Compound & Symmetry & Theory & Remark & Result \\
\hline
TiPtSi & F-43m & TPSS & - & unit cell volume 202.6 Å³; number of atoms in the cell 12; volume per atom 16.89 Å³ \\
Y4CNS2 & P2/m & OFR2 & - & unit cell volume 143.2 Å³; number of atoms in the cell 8 \\
Heusler Co2MnTi & - & PET-OMat-S (machine-learned potential) & - & unit cell volume 199.9 Å³; number of atoms in the cell 16; volume per atom 12.50 Å³ \\
GaAlSe3 & R32 & LDA & - & unit cell volume (hexagonal axes, Z = 6) 614.0 Å³ \\
PbSnSSe & R3m & r2SCAN & - & unit cell volume (hexagonal axes) 647.4 Å³; number of formula units Z 6; volume per atom 26.98 Å³ \\
Nb2VFe3Ir3Ni3 & P-1 & r2SCAN & doubtful & unit cell volume 157.3 Å³; number of formula units Z 1; volume per atom 13.11 Å³ \\
MnRh2In4 & P4/mmm & r2SCAN+rVV10 & - & unit cell volume 129.6 Å³; number of atoms in the cell 7 \\
iron(II) sulfide (FeS) & P6_3/mmc & PBE & - & unit cell volume (4 atoms) 49.00 Å³ \\
Zr2RuGa3 & P6_3/mmc & r2SCAN & - & unit cell volume (12 atoms) 200.2 Å³ \\
rubidium ferrite (RbFeO2) & Pna2_1 & r2SCAN+U & - & unit cell volume (Z = 8) 548.2 Å³ \\
HfTaN2 & P-6m2 & SevenNet-0 (machine-learned potential) & - & unit cell volume (Z = 1) 44.58 Å³; volume per atom 11.14 Å³ \\
LiYSe2 & R-3m & r2SCAN & - & unit cell volume (hexagonal axes, Z = 3) 278.2 Å³ \\
α-GeTe & R3m & MS2 & - & unit cell volume (hexagonal axes, 6 atoms) 155.8 Å³ \\
CaF2-type platinum dialuminide & - & revPBE & - & unit cell volume (Z = 4) 213.7 Å³ \\
La3Rh4Zn4 & Immm & r2SCAN & - & unit cell volume (Z = 2) 429.2 Å³; volume per atom 19.51 Å³ \\
BaBePH & P3m1 & PBEsol & - & unit cell volume (4 atoms) 66.96 Å³; volume per atom 16.74 Å³ \\
Sr6Pt2Au & P-31m & PBEsol & - & unit cell volume 336.8 Å³; number of formula units Z 1; volume per atom 37.42 Å³ \\
nisbite (nickel diantimonide) & - & r2SCAN & - & unit cell volume (Z = 2) 126.7 Å³ \\
SbAsO4 & I4_1md & r2SCAN & - & unit cell volume (Z = 4) 299.4 Å³ \\
Ni4V2Ge5 & Ibam & PBEsol & - & unit cell volume (44 atoms) 589.7 Å³; volume per atom 13.40 Å³ \\
SrCd(CO3)2 & R-3 & r2SCAN & - & unit cell volume (hexagonal axes, Z = 3) 386.1 Å³ \\
ZnIn2SnN4 & Pmm2 & PBEsol & - & unit cell volume (8 atoms) 116.1 Å³ \\
MoAu5 & Cmmm & EAM (force field) & not the ground state & unit cell volume 205.6 Å³; number of atoms in the cell 12; volume per atom 17.13 Å³ \\
Al2Sn3N4 & P3m1 & r2SCAN+rVV10 & - & unit cell volume (72 atoms) 1223 Å³ \\
GaAlN2 & P3m1 & r2SCAN+rVV10 & - & unit cell volume (4 atoms) 43.36 Å³ \\
CoPt2NiSi4 & Pm & PET-OMat-S (machine-learned potential) & - & unit cell volume (8 atoms) 109.7 Å³ \\
V3Pb & Cmcm & r2SCAN & - & unit cell volume (16 atoms) 255.4 Å³ \\
InB3P2Sb2 & P-4m2 & HSE06 & - & unit cell volume (Z = 1) 142.9 Å³ \\
Ca3In & Cmcm & MACE-MPA-0 (machine-learned potential) & - & unit cell volume (Z = 4) 572.8 Å³; volume per atom 35.80 Å³ \\
AlInN2 & C2/m & PBE & - & unit cell volume 264.2 Å³; number of formula units Z 6 \\
AlN & F-43m & PBEsol & - & unit cell volume 83.89 Å³; number of atoms in the cell 8 \\
Cu2MgSiS4 & I-42m & PET-OMAD-S (machine-learned potential) & - & unit cell volume 291.8 Å³; number of formula units Z 2; volume per atom 18.24 Å³ \\